First-principles data

BaPd₅Ge₂ (space group Immm, #71); r2SCAN; elastic modulus c11 132 GPa; elastic modulus c12 75.8 GPa; elastic modulus c13 66.3 GPa; elastic modulus c22 198 GPa; elastic modulus c23 67.3 GPa; elastic modulus c33 132 GPa
MgS (space group P63mc); r2SCAN; elastic modulus c11 90.6 GPa; elastic modulus c12 50.1 GPa; elastic modulus c13 39.8 GPa; elastic modulus c33 98.2 GPa; elastic modulus c44 18.7 GPa
TiNb₅C₄ (space group C2/m, #12); r2SCAN; elastic modulus c46 -20.5 GPa
Gd3GaO6 (space group Cmc21); r2SCAN; elastic modulus c11 246 GPa; elastic modulus c12 82.3 GPa; elastic modulus c13 94.4 GPa; elastic modulus c22 236 GPa; elastic modulus c23 93.7 GPa; elastic modulus c33 288 GPa
BaCr₂O₄ (space group Pmmn, #59); r2SCAN+U; elastic modulus c11 224 GPa; elastic modulus c12 60.1 GPa; elastic modulus c13 80.2 GPa; elastic modulus c22 276 GPa; elastic modulus c23 67.5 GPa; elastic modulus c33 245 GPa
TaCoAu (space group Cmcm, #63); r2SCAN; elastic modulus c11 261 GPa; elastic modulus c12 138 GPa; elastic modulus c13 156 GPa; elastic modulus c22 305 GPa; elastic modulus c23 159 GPa; elastic modulus c33 278 GPa
Sr2FeScO5 (space group Cmc21); r2SCAN+U; elastic modulus c44 64.5 GPa; elastic modulus c55 56.2 GPa; elastic modulus c66 73.4 GPa
Ba3AsP (space group P21/c); r2SCAN+rVV10; elastic modulus c11 63.1 GPa; elastic modulus c12 22.4 GPa; elastic modulus c13 23.4 GPa; elastic modulus c22 50.6 GPa; elastic modulus c23 13.3 GPa; elastic modulus c33 46.4 GPa